First-principles data

- Sc4TiN4 (R-3m): DFT (r2SCAN) flatness of the Wulff polyhedron 1.032
- HfNa4Se4 (No. 137), face: (0 0 1): r²SCAN+rVV10 flatness of the Wulff polyhedron 1, equilibrium morphology sphericity 0.84